Sb$_{2}$Se$_{3}$ (space group C2/m, No. 12), F$_{Se}$, Wyckoff position 4i (0.12, 0, 0.96), at the chemical potential limit that most favours the defect by r2SCAN+rVV10 with HSE06 band edges → formation energy for E$_{F}$ in the middle of the band gap 0.75 eV
Sc$_{2}$WO$_{6}$ (scandium tungsten oxide) (space group P4$_{2}$/mnm, No. 136), (100) surface plane, O-terminated, with 2 O beneath by r2SCAN meta-GGA → O surface-atom displacement along the outward normal, referenced to the slab center 0.04 Å
FeRuPtAl (space group F-43m) by r2SCAN meta-GGA → average Bader charge of Fe 0.76 e, average Bader charge of Ru -1.01 e, average Bader charge of Pt -1.85 e, average Bader charge of Al 2.09 e
ordered ScTlS$_{0.5}$Se$_{1.5}$ (space group P3m1, No. 156) by PET-OMAD-S (machine-learned potential) → bulk modulus 48 GPa
Sr$_{2}$AlRuO$_{6}$ (strontium aluminum ruthenium oxide) (space group Fm$\bar{3}$m, No. 225) by r2SCAN with spin–orbit coupling → MAE density 0.39 MJ/m³, magnetic anisotropy energy (MAE) 0.28 meV per magnetic atom
Ba$_{2}$Cu$_{2}$HfS$_{5}$ (barium copper hafnium sulfide) (space group C2/m, No. 12) by r2SCAN meta-GGA → E$_{hull}$ 0.0 meV per atom, atomisation energy per atom 4.96 eV/atom, calculated density 5.53 g/cc, formation energy with SOC -1.662 eV/atom
Ge$_{2}$O$_{6}$Sn (space group C2/c, No. 15) by r2SCAN meta-GGA → formation energy -1.76 eV/atom
ScRh$_{4}$ intermetallic (space group I4/m, No. 87) by r2SCAN meta-GGA → volume 14.7 Å³ per atom
c-N$_{4}$Zr$_{3}$ (space group I$\bar{4}$3d, No. 220) by HSE06 hybrid DFT → calculated VBM–CBM gap 1.56 eV; vs experiment: band gap 1.6 eV (cubic (c-N4Zr3))
CrNiRh$_{6}$ intermetallic (space group P4/mmm, No. 123) by r2SCAN meta-GGA → G 140 GPa, tensile modulus 352 GPa, transverse contraction ratio 0.26, calculated density 11.3 g/cc, inverse volume compressibility 242 GPa, universal anisotropy factor A$_{U}$ 0.43
ErNiC$_{2}$ (erbium nickel carbide) (space group Amm2, No. 38) by r2SCAN meta-GGA → partial DOS of Er 5d states at E$_{F}$ per eV and Er atom 0.37, partial DOS of Ni 3d states at E$_{F}$ per eV and Ni atom 0.27, partial DOS of C 2p states at E$_{F}$ per eV and C atom 0.13
BaGaB$_{4}$O$_{8}$(OH)·H$_{2}$O (space group P$\bar{1}$, No. 2) by r2SCAN meta-GGA → 11 component of the elastic stiffness tensor in Voigt notation 118 GPa, 12 component of the elastic stiffness tensor in Voigt notation 40.1 GPa, 13 component of the elastic stiffness tensor in Voigt notation 23.4 GPa, 22 component of the elastic stiffness tensor in Voigt notation 138 GPa, 23 component of the elastic stiffness tensor in Voigt notation 45.1 GPa, 33 component of the elastic stiffness tensor in Voigt notation 101 GPa
EuAcS2 (space group P4/mmm) by r2SCAN+rVV10 → europium electric field gradient (V$_{zz}$) 1.28 ×10²¹ V/m², (V$_{xx}$ − V$_{yy}$)/V$_{zz}$ at the Eu site 0.06, magnitude of C$_{Q}$(Eu) 28.1 MHz, highest Eu NQR frequency 8.41 MHz, actinium electric field gradient (V$_{zz}$) -2.07 ×10²¹ V/m², (V$_{xx}$ − V$_{yy}$)/V$_{zz}$ at the Ac site 0.02
ordered Cd$_{0.25}$Hg$_{0.75}$S$_{0.25}$Te$_{0.75}$ (space group Amm2, No. 38) by MACE-MPA-0 (machine-learned potential) → volume 34.2 Å³ per atom
Mg$_{2}$AgAl intermetallic (space group Cmcm, No. 63) by r2SCAN meta-GGA (remark: elastically unstable) → 44 component of the elastic stiffness tensor in Voigt notation -11.2 GPa, 55 component of the elastic stiffness tensor in Voigt notation 28.4 GPa, 66 component of the elastic stiffness tensor in Voigt notation 41.0 GPa
Lu3ScO6 (space group R-3), interstitial Lu by r2SCAN with HSE06 band edges → zero-phonon line for hole capture in charge state +2 3.77 eV, relaxation energy E$_{rel}$ (hole capture, initial charge +2) 1.26 eV, mean energy of the phonons coupled to hole capture by a centre of charge +2 46 meV, lower bound on the Huang–Rhys factor S for hole capture in charge state +2 27.2, classical barrier for nonradiative hole capture in charge state +2 1.25 eV, photoluminescence peak energy for radiative recombination of a valence-band hole with the defect in charge state +2 2.51 eV